DFT results

| Compound | Functional | Remark | Result |
|---|---|---|---|
| a-Se55Sb27As18 | r²SCAN+rVV10 | a learned potential made the glass | mean Born charge (As) 1.13 e; mean Born charge (Sb) 3.02 e; mean Born charge (Se) -1.88 e |
| a-Se69Ge26Si5 | r²SCAN+rVV10 | a learned potential made the glass | mean Born charge (Ge) 2.32 e; mean Born charge (Se) -1.04 e; mean Born charge (Si) 2.29 e |
| a-TiO2-HfO2 (molar ratio 92:8) | r²SCAN+rVV10 | a learned potential made the glass | mean Born charge (Hf) 5.60 e; mean Born charge (O) -2.64 e; mean Born charge (Ti) 5.25 e |
| amorphous Hf54Y46 oxide | r²SCAN+rVV10 | a learned potential made the glass | mean Born charge (Hf) 4.84 e; mean Born charge (O) -2.48 e; mean Born charge (Y) 3.86 e |
| a-Hf0.62Si0.38O0.8N0.8 | r²SCAN+rVV10 | a learned potential made the glass | mean Born charge (Hf) 4.65 e; mean Born charge (N) -2.83 e; mean Born charge (O) -2.39 e; mean Born charge (Si) 3.42 e |
| a-Ga2O3-In2O3 (34 mol% In2O3, balance Ga2O3) | r²SCAN+rVV10 | a learned potential made the glass | mean Born charge (Ga) 2.95 e; mean Born charge (In) 3.25 e; mean Born charge (O) -2.04 e |
| a-Al2O3–ZrO2–Nb2O5 (52.8 mol% Al2O3, 42.5 mol% ZrO2, 4.7 mol% Nb2O5) | r²SCAN+rVV10 | a learned potential made the glass | mean Born charge (Al) 2.91 e; mean Born charge (Nb) 5.46 e; mean Born charge (O) -2.13 e; mean Born charge (Zr) 4.82 e |